Crystal	Space group	Case	Functional	Remark	Magnetic moment per atom [Bohr magnetons per atom]
Ga4NiTb	Cmcm	-	r2SCAN	4f moments left out	0.00
AlPt8Hf7Ge8	F-43m	-	r2SCAN	-	0.00
vanadium(IV) oxide(R)	-	under uniaxial strain of +2% in the [110] direction	LAK	-	0.33
Ba5In	C2/m	-	r2SCAN	-	0.00